Simulation summary

* triclinic Ba7Ta3O15 (P1): DFT (r2SCAN) electron DOS mass mde 5.9 m_0, effective conduction band density of states (300 K) 3.6e+20 cm⁻³, separation between the lowest conduction band and the next one of the same spin 0.05 eV, separation between the spin-up and spin-down conduction band minima 3.59 eV, hole effective mass 12 m_0, valence-band density-of-states effective mass 9.6 m_0
* monoclinic AcPO4 (P21/c): DFT (r2SCAN) electron DOS mass mde 0.41 m_0, effective conduction band density of states (300 K) 6.7e+18 cm⁻³, CB1–CB2 separation 0.67 eV, hole effective mass 4.5 m_0, valence-band density-of-states effective mass 4.7 m_0, valence band effective density of states Nv at 300 K 2.5e+20 cm⁻³
* Rb2Tl2PdO6 (C2/m): DFT (r2SCAN) electron DOS mass mde 0.54 m_0, effective conduction band density of states (300 K) 1e+19 cm⁻³, CB1–CB2 separation 0.67 eV, hole effective mass 2.4 m_0, valence-band density-of-states effective mass 3.7 m_0, valence band effective density of states Nv at 300 K 1.8e+20 cm⁻³
* NaCr2AmO8 (I-4m2): DFT (r2SCAN) electron DOS mass mde 13 m_0, effective conduction band density of states (300 K) 1.2e+21 cm⁻³, separation between the lowest conduction band and the next one of the same spin 0.05 eV, separation between the spin-up and spin-down conduction band minima 0.36 eV, hole effective mass 13 m_0, valence-band density-of-states effective mass 9.1 m_0